Calculated properties

Compound & Symmetry & System & Method & Remark & Result \\
\hline
Cu4AuZn & P21/m, #11 & - & DFT (r2SCAN) & - & interband ε2 (3 eV) 6.8; interband ε2 (5 eV) 5.6 \\
ScGa2Br5 & C2/c, #15 & - & r2SCAN+rVV10 & - & energy above hull 87 meV/atom; cohesive energy 3.42 eV/atom; density 4.22 g/cm³ \\
potassium arsenite & Pbcm, #57 & - & DFT (r2SCAN) & - & electron density of states mass 3.6 m_e; effective density of conduction states at 300 K 1.7e+20 per cm³; distance to the next conduction band 0.00 eV; hole mass 7.2 m_e; hole density of states mass 11 m_e; effective density of valence states at 300 K 8.8e+20 per cm³ \\
BaMnFeP2 & I-4m2, #119 & - & DFT (r2SCAN) & - & formation energy -0.88 eV/atom \\
ReTeS & F-43m, #216 & - & r2SCAN shifted to the HSE06 gap + spin-orbit coupling & - & direct absorption at 589 nm 28 per μm; efficiency of an ideal solar cell 0.5 μm thick by direct absorption 8.7 % \\
MgGaSn & I4mm, #107 & - & DFT (r2SCAN) & - & nearest neighbours (Mg–Ga) 2.94 Å; nearest neighbours (Ga–Sn) 3.09 Å \\
HfNbCS & P-6m2, #187 & - & DFT (r2SCAN) & - & states at Fermi level with spin-orbit coupling 0.33 per eV per atom; cohesive energy with spin-orbit coupling 6.95 eV/atom \\
film of ZnGa2O4(100) (Fd-3m) on CoCr2O4(100) (Fd-3m) & - & - & r2SCAN+rVV10 & - & shortest distance across 1.96 Å; interface dipole 0.353 eV \\
InAlPAs & P3m1, #156 & -3% uniaxial deformation along [1-100] & DFT (r2SCAN) & - & mean electron effective mass 0.38 m_e \\
Zr2Ni2Cu2GaAl & P-4m2 & - & DFT (r2SCAN) & - & states at the Fermi level per eV per atom of its element (Zr 4d) 0.59; states at the Fermi level per eV per atom of its element (Ni 3d) 0.41; states at the Fermi level per eV per atom of its element (Cu 3d) 0.14; states at the Fermi level per eV per atom of its element (Ga 4s) 0.010; states at the Fermi level per eV per atom of its element (Ga 4p) 0.22; states at the Fermi level per eV per atom of its element (Al 3p) 0.25 \\
TiCoRuAl & F-43m & electrons & HSE06 + spin-orbit coupling & - & Seebeck coefficient at 600 K (doping 1e+18 per cm³) -715 μV/K; Seebeck coefficient at 600 K (doping 1e+19 per cm³) -535 μV/K; Seebeck coefficient at 600 K (doping 1e+20 per cm³) -337 μV/K; Seebeck coefficient at 600 K (doping 1e+21 per cm³) -146 μV/K \\
iridium diselenide & Pnma, #62 & - & r2SCAN + spin-orbit coupling & The undoped crystal's own electrons and holes change the coefficient by 10 μV/K or more up to 10²¹ per cm³ at 300 K, up to 10²¹ at 600 K and up to 10²¹ at 900 K, and the second set's often at heavier doping and lower temperature too. Those values hang on the overlap, and on giving electrons and holes the same relaxation time. r2SCAN can close a real gap. HSE06 gives these bands no gap & undoped conductivity over relaxation time (a, 300 K) 96 ×10¹⁸ per Ω m s; undoped conductivity over relaxation time (a, 600 K) 110 ×10¹⁸ per Ω m s; undoped conductivity over relaxation time (a, 900 K) 130 ×10¹⁸ per Ω m s; undoped conductivity over relaxation time (b, 300 K) 68 ×10¹⁸ per Ω m s; undoped conductivity over relaxation time (b, 600 K) 75 ×10¹⁸ per Ω m s; undoped conductivity over relaxation time (b, 900 K) 81 ×10¹⁸ per Ω m s \\